DFT results

According to r2SCAN+rVV10, In₂Te₄V in No. 164 has an in-plane (ab) electron effective mass of 0.34 m_e and an electron mass parallel to the c-axis of 0.47 m_e.
At the DFT-HSE06 level, GaSbSc₂ in No. 63 shows a near-Fermi-level density of states (DOS, window half-width ≈ 0.2 eV) of 0.328 states/eV per atom.
At the DFT (LDA) level, BiAlSb2S6 in R3m shows a ΔH_f of -0.66 eV per atom.
According to DFT-r2SCAN, BiLa₅Zn₂ in No. 140 has a d_NN(La–Zn) of 3.14 angstrom and a d_NN(La–Bi) of 3.31 angstrom.
According to DFT-r2SCAN, Al₂CaGa₂Y in No. 164 has a V_zz(Ca) of -0.17 ×10²¹ V/m², a (V_xx − V_yy)/V_zz at the Ca site of 0.00, a size of the Ca NMR quadrupolar coupling C_Q of 0.171 MHz, a highest zero-field quadrupole resonance frequency of the Ca nuclei of 0.037 MHz, a V_zz(Y) of 1.63 ×10²¹ V/m² and a (V_xx − V_yy)/V_zz at the Y site of 0.00.
At the r2SCAN+U level, Cr₈FeMn₃O₁₆ in No. 8 shows a K_0 of 189 GPa.
According to DFT-r2SCAN, HfTi2InB in P4/mmm has an ε_2^inter(3 eV) of 16 and an ε_2^inter(5 eV) of 11.
At the DFT-HSE06 level, In7Te10 in R32 shows an intrinsic electrical conductivity in the a direction divided by the relaxation time at 900 K of 0.00014 ×10¹⁸ per Ω m s and a ratio of c-axis electrical conductivity to relaxation time at 900 K without doping of 0.00020 ×10¹⁸ per Ω m s.
At the DFT-PBEsol level, Hf4ZrRh in P4/mmm (+1% uniaxial strain along [001]) shows a reflectance R at λ = 589 nm of 54.19 %, a refractive index at 589 nm of 3.249, an imaginary refractive index (589 nm) of 3.211, a refractive index at 193 nm of 1.304 and an imaginary refractive index (193 nm) of 2.326.
At the r2SCAN+D4 level, AuCl in No. 154 shows a mass density of 7.23 g/cm^3 and an E_compound − E_competing phases of 89 meV atom⁻¹. In experiments on AuCl (orthorhombic), the density is 7.6 g/cm³ (298 K).
At the DFT-r2SCAN level, FrPbSn in No. 129 shows an atomic volume of 43.4 Å³/atom.
At the DFT-r2SCAN level, a neutral O self-interstitial in AsMnO₆Sr in No. 149 (calculated in a cell of 27 atoms) shows a largest displacement magnitude among host-lattice atoms of 1.267 angstrom.
According to DFT-r2SCAN, Mg₃PtSi₂Y₃ in No. 189 has a CIELAB lightness L* of 74, an a* value of 8, a color parameter b* of -5 and a chroma (C*_ab) of 9.
According to DFT-r2SCAN, O₆PaRb₆ in No. 148 has a magnetization M of 0.08 μB per atom.
According to r2SCAN shifted to the HSE06 gap, F₃O₃TeTl₃ in No. 160 has a n_∞ of 1.94, an electronic part of the relative permittivity (ε_el) of 3.77, a refractive index at 589 nm of 2.00, a double refraction at long wavelengths of 0.032, an optical anisotropy Δn (589 nm) of 0.033 and an Abbe no. of 20.
According to DFT-r2SCAN, BaS₆Y₄ (130) in No. 63 (Ba (out of BaS) termination above S (out of BaS) and 2 S) has a Δz of surface Ba (positive away from the slab center) of 0.03 angstrom.
At the DFT-r2SCAN level, Cd₂NpO₆Pd in No. 12 shows a μ_0M_s of 0.084 T.
At the DFT-r2SCAN level, KSr4(BO3)3 in Ama2 shows a lattice vibrational free energy at 50 K of 81 meV atom⁻¹, a lattice vibrational free energy at 100 K of 79 meV atom⁻¹, a lattice vibrational free energy at 200 K of 68 meV atom⁻¹, a lattice vibrational free energy at 298 K of 50 meV atom⁻¹, a lattice vibrational free energy at 600 K of -39 meV atom⁻¹ and a lattice vibrational free energy at 1000 K of -209 meV atom⁻¹.
According to DFT-r2SCAN, BNaS₂ in No. 167 has a largest phonon frequency in the Brillouin zone of 968 cm^-1, an average phonon frequency ⟨ω⟩ of 315 cm^-1, a Debye temperature θ_D from the average phonon frequency of 604 K, a maximum phonon gap of 320 cm^-1, a ZPVE of 58.5 meV atom⁻¹ and a specific heat at constant volume at 298 K of 0.811 kJ/(kg K).
According to DFT-r2SCAN, Al₂CuN₄Ta (011̄6) in No. 164 has a surface IP of 4.66 eV.
According to DFT-r2SCAN, CIn₂N₂O₂ in No. 194 (remark: doubtful) has a hole eff. mass (directional harmonic avg.) of 1.398 m_e.
According to DFT-r2SCAN, AlLaZn in No. 12 has a θ_D from the mean sound velocity of 315.0 K.
According to r2SCAN+rVV10, As₂CuGa₃Te₂ in No. 115 (calculated at 600 K) has a phonon thermal conductivity of 6.0 W/(m K), a lattice thermal conductivity κ_l in the absence of isotopic disorder of 6.1 W/(m K), a κ_ph with boundary scattering for 100 nm grains of 3.6 W/(m K), a lattice thermal diffusivity of 3.6 mm²/s, a volumetric specific heat at constant volume of 1.66 MJ/(m³ K) and a heat-capacity-weighted anharmonic phonon linewidth as a percentage of frequency of 1.8.
At the DFT-r2SCAN level, Ca4In3Sn in P4/mmm shows a d_NN(Ca–In) of 3.31 angstrom and a d_NN(Ca–Sn) of 3.31 angstrom.
According to MS-B86bl, a neutral vacant Se site (site 2 of 9) in ordered PtSe₁.₈Te₀.₂ in No. 156 (60-atom supercell, referenced to the pure elements) (remark: doubtful: it includes the strain energy of another functional's geometry) has a formation energy E_f of 1.67 eV.
At the r2SCAN + SOC level, holes in wurtzite InN in P63mc (remark: The undoped crystal's own electrons and holes change the coefficient by 10 μV/K or more up to 10¹⁹ per cm³ at 300 K, up to 10²⁰ at 600 K and up to 10²⁰ at 900 K, and the second set's often at heavier doping and lower temperature too. Those values, of which some even have their sign reversed, hang on the gap, and on giving electrons and holes the same relaxation time. r2SCAN usually makes a gap too narrow. HSE06 gives these bands a gap of 0.68 eV) shows a thermoelectric power (TEP) at 900 K with doping of 1e+18 per cubic centimetre of -81 uV/K, a thermoelectric power (TEP) at 900 K with doping of 1e+19 per cubic centimetre of -52 uV/K, a thermoelectric power (TEP) at 900 K with doping of 1e+20 per cubic centimetre of 221 uV/K and a thermoelectric power (TEP) at 900 K with doping of 1e+21 per cubic centimetre of 182 uV/K.
According to MACE-MPA-0 (machine-learned potential), a neutral vacant Cd site (site 3 of 5) in Cd₅S₇SeZn₃ in No. 156 (48-atom supercell, referenced to the pure elements) has a formation energy E_f of 2.98 eV.
According to DFT-r2SCAN, Ni3CdB2 in P6222 has a magnetization M of 0.00 μB per atom.
At the DFT-r2SCAN level, Hf₂MnN₅Ta in No. 1 shows a computed E_g (direct) of 1.19 eV.
At the DFT-HSE06 level, CsCu₂NbTe₄ in No. 33 shows a computed E_g (direct) of 1.73 eV, a computed E_g (with SOC) of 1.55 eV and a computed direct band gap with SOC of 1.70 eV.
At the DFT-r2SCAN level, AuFe₂Pt in No. 123 shows a DOS(E_F) of 0.65 per eV per atom.
At the PET-MAD-S 1.6+D3(BJ) (machine-learned potential) level, C₃Ge₂InNSi in No. 6 shows a K_0 of 184 GPa.